Simulation summary

HSE predicts that the complex formed by a vacant As site and an O dopant on an As site in zinc-blende AlAs (F-43m) (remark: the host may rearrange around O_As–v_As(+1); the host may rearrange around O_As–v_As(0); O_As–v_As can rearrange into a lower defect) has a transition level ε(+/0) measured from the VBM of 0.84 eV and a donor ionization energy (+/0) of 1.25 eV. r2SCAN+rVV10 with HSE06 band edges gives a vacant Sr site in Sr<sub>2</sub>Ge<sub>2</sub>Se<sub>5</sub> (P2<sub>1</sub>/c) (Wyckoff 4e, x = 0.01, y = 0.16, z = 0.47) (remark: further charges may be stable) a transition level ε(0/2-) measured from the VBM of 0.45 eV and a transition level ε(0/2-) measured down from the CBM of 1.70 eV. r2SCAN with HSE06 band edges gives a Cl dopant on an O site in orthorhombic perovskite SrZrO<sub>3</sub> (Pnma) (4c position, (x, y, z) = (0.48, 0.25, 0.57)) (remark: further charges may be stable) a transition level ε(+/0) measured from the VBM of 5.30 eV and a donor ionization energy (+/0) of 0.01 eV. r2SCAN with HSE06 band edges gives an In self-interstitial in orthorhombic Ba<sub>2</sub>In<sub>2</sub>O<sub>5</sub> (remark: further charges may be stable) a transition level ε(3+/+) measured from the VBM of 1.62 eV. HSE predicts that Ca on Al's site next to interstitial Cu in α-Al2O3 (R-3c) has a transition level ε(2+/+) measured from the VBM of 1.18 eV, a transition level ε(2+/+) measured down from the CBM of 6.93 eV, a transition level ε(+/0) measured from the VBM of 3.11 eV and a donor ionization energy (+/0) of 5.00 eV. HSE gives an Y dopant on a La site in melt-quenched amorphous La<sub>2</sub>Hf<sub>2</sub>O<sub>7</sub> (mean value for the sites sampled) (remark: this method failed its lab check; a learned potential made the glass; the carrier often lies away from the defect) a transition level ε(+/0) measured from the VBM of 0.71 eV, a donor ionization energy (+/0) of 4.62 eV, an acceptor ionization energy (0/-) of 4.84 eV and a transition level ε(0/-) measured down from the CBM of 0.50 eV. Measurements on GaSb (F-43m) find a defect level above the valence band of 0.024 eV (for Zn, acceptor) and a defect level above the valence band of 0.037 eV (for Zn, acceptor). r2SCAN+rVV10 with HSE06 band edges gives Zn on Ga's site in wurtzite GaSb (P63mc) an acceptor ionization energy (0/-) of 0.02 eV and a transition level ε(0/-) measured down from the CBM of 0.72 eV. r2SCAN with HSE06 band edges gives Se on P's site in beta-CdP2 (P43212) (site 8b at 0.02 0.02 0.63) (remark: further charges may be stable) a transition level ε(+/-) measured from the VBM of 1.57 eV and a transition level ε(+/-) measured down from the CBM of 0.57 eV. HSE gives interstitial K in KNdS2 (R-3m) (remark: 4f levels left out) a transition level ε(+/0) measured from the VBM of 3.07 eV and a donor ionization energy (+/0) of 0.06 eV. r²SCAN predicts that interstitial K in amorphous TiO2 (mean over sites) (remark: the same calculation in HSE06 failed its lab check; a learned potential made the glass) has a transition level ε(+/0) measured from the VBM of 2.87 eV. r2SCAN with HSE06 band edges gives a N dopant on a S site in ordered Mg<sub>0.25</sub>Hg<sub>0.25</sub>Zn<sub>0.5</sub>S (I-42m) (remark: further charges may be stable) a transition level ε(3+/+) measured from the VBM of 0.35 eV, a transition level ε(3+/+) measured down from the CBM of 2.33 eV, a transition level ε(+/-) measured from the VBM of 0.58 eV and a transition level ε(+/-) measured down from the CBM of 2.09 eV. HSE predicts that a vacant S site in ordered BaSe<sub>0.25</sub>S<sub>0.75</sub> (Cmmm) (Wyckoff 4e, x = 0.25, y = 0.25, z = 0) (remark: further charges may be stable) has a transition level ε(2+/+) measured from the VBM of 1.87 eV, a transition level ε(2+/+) measured down from the CBM of 1.13 eV, a transition level ε(+/0) measured from the VBM of 2.98 eV and a donor ionization energy (+/0) of 0.01 eV. HSE predicts that a Ni dopant on a Zn site in Zn<sub>3</sub>Te<sub>2</sub>Se (Cc) (on the 4a site, fractional coordinates 0.0, 0.24, 0.52) has an acceptor ionization energy (0/-) of 1.24 eV and a transition level ε(0/-) measured down from the CBM of 0.98 eV. HSE gives Al on Mg's site in Mg2CdO3 (P-3m1) (remark: further charges may be stable) a transition level ε(+/0) measured from the VBM of 3.62 eV and a donor ionization energy (+/0) of 0.03 eV. r2SCAN+rVV10 with HSE06 band edges gives As on the In site in ordered In<sub>0.875</sub>Al<sub>0.125</sub>As (F-43m) (on the 4a site, fractional coordinates 0, 0, 0) (remark: further charges may be stable) a transition level ε(+/0) measured from the VBM of 0.61 eV and a donor ionization energy (+/0) of 0.09 eV. r2SCAN+rVV10 with HSE06 band edges predicts that a vacant Ge site in GeSiS<sub>3</sub> (P2<sub>1</sub>/c) (remark: further charges may be stable) has a transition level ε(-/2-) measured from the VBM of 1.37 eV and a transition level ε(-/2-) measured down from the CBM of 1.53 eV. HSE predicts that a Sm dopant on a Mg site in ordered inverse spinel MgGa<sub>2</sub>O<sub>4</sub> (P4<sub>1</sub>22) (remark: further charges may be stable; 4f levels left out) has a transition level ε(+/0) measured from the VBM of 4.71 eV and a donor ionization energy (+/0) of 0.04 eV. DD-RSH-CAM predicts that a Mg dopant on a Ga site in GaAl<sub>2</sub>N<sub>3</sub> (Cm) (on the 2a site, fractional coordinates 0.33, 0, 0.66) (remark: further charges may be stable) has an acceptor ionization energy (0/-) of 1.14 eV and a transition level ε(0/-) measured down from the CBM of 4.27 eV. HSE predicts that an Al dopant on a Sn site in Ag<sub>2</sub>SnTeS<sub>2</sub> (Imm2) has an acceptor ionization energy (0/-) of 0.04 eV and a transition level ε(0/-) measured down from the CBM of 0.90 eV. r2SCAN with HSE06 band edges gives a Si dopant on a P site in Au<sub>3</sub>SnP<sub>7</sub> (P2<sub>1</sub>/m) (Wyckoff 4f, x = 0.17, y = 0.08, z = 0.83) an acceptor ionization energy (0/-) of 0.02 eV and a transition level ε(0/-) measured down from the CBM of 0.46 eV. DD-RSH-CAM predicts that O vacancy in YScO3 (P63cm) (site 6c at 0.36 0 0.44) (remark: further charges may be stable) has a transition level ε(2+/+) measured from the VBM of 4.30 eV, a transition level ε(2+/+) measured down from the CBM of 2.15 eV, a transition level ε(+/0) measured from the VBM of 5.28 eV and a donor ionization energy (+/0) of 1.17 eV. r2SCAN+rVV10 with HSE06 band edges predicts that a N dopant on a Te site in ordered CuIn<sub>0.5</sub>Ga<sub>0.5</sub>TeSe (C2) has an acceptor ionization energy (0/-) of 0.03 eV and a transition level ε(0/-) measured down from the CBM of 0.94 eV. r2SCAN+rVV10 with HSE06 band edges gives a vacant As site in chalcopyrite-ordered GaSb<sub>0.5</sub>As<sub>0.5</sub> a transition level ε(+/-) measured from the VBM of 0.26 eV and a transition level ε(+/-) measured down from the CBM of 0.81 eV. PBE0 gives the complex formed by an Y dopant on a Hf site and a Ca dopant on a Hf site in monoclinic HfO<sub>2</sub> (remark: the host may rearrange around Ca_Hf–Y_Hf(0); the host may rearrange around Ca_Hf–Y_Hf(-1)) an acceptor ionization energy (0/-) of 1.16 eV. HSE gives Zn on the Ga site in ZnGa<sub>2</sub>S<sub>4</sub> (P-42m) (remark: further charges may be stable) an acceptor ionization energy (0/-) of 0.43 eV and a transition level ε(0/-) measured down from the CBM of 2.75 eV. HSE predicts that a N dopant on an O site in tetragonal CaWO<sub>4</sub> has a transition level ε(3+/2+) measured from the VBM of 0.93 eV, a transition level ε(3+/2+) measured down from the CBM of 4.76 eV, a transition level ε(2+/+) measured from the VBM of 1.58 eV, a transition level ε(2+/+) measured down from the CBM of 4.10 eV, a transition level ε(+/0) measured from the VBM of 2.04 eV and a donor ionization energy (+/0) of 3.65 eV. r2SCAN with HSE06 band edges predicts that V vacancy in zircon-type ScVO4 (I41/amd) (remark: further charges may be stable) has a transition level ε(-/2-) measured from the VBM of 3.06 eV, a transition level ε(-/2-) measured down from the CBM of 1.11 eV, a transition level ε(2-/3-) measured from the VBM of 3.10 eV, a transition level ε(2-/3-) measured down from the CBM of 1.06 eV, a transition level ε(3-/5-) measured from the VBM of 3.31 eV and a transition level ε(3-/5-) measured down from the CBM of 0.85 eV. HSE predicts that a Te dopant on a Sb site in PtSiSb (Pbca) has a transition level ε(+/0) measured from the VBM of 0.38 eV and a donor ionization energy (+/0) of 0.00 eV. HSE predicts that an O self-interstitial in KTlO<sub>2</sub> (R-3m) has a transition level ε(+/0) measured from the VBM of 0.81 eV and a donor ionization energy (+/0) of 1.27 eV. HSE predicts that a N dopant on an O site in ordered Hf<sub>0.5</sub>Zr<sub>0.5</sub>O<sub>2</sub> (Cmmm) (4g site at (0.3, 0, 0)) has an acceptor ionization energy (0/-) of 1.82 eV and a transition level ε(0/-) measured down from the CBM of 3.49 eV. r2SCAN with HSE06 band edges gives a vacant Ga site in 2H-GaAs (remark: further charges may be stable) a transition level ε(2-/3-) measured from the VBM of 0.64 eV and a transition level ε(2-/3-) measured down from the CBM of 0.71 eV. HSE predicts that a S dopant on a N site in Sr<sub>5</sub>Mo<sub>2</sub>N<sub>7</sub> (P-1) (site multiplicity 2, Wyckoff letter i, coordinates 0.47, 0.35, 0.42) (remark: further charges may be stable) has a transition level ε(+/0) measured from the VBM of 1.50 eV and a donor ionization energy (+/0) of 0.59 eV.